Computed values

PET-OMAD-S (machine-learned potential) run on CdAgNaS₂ (P3m1) finished: B0 = 37 GPa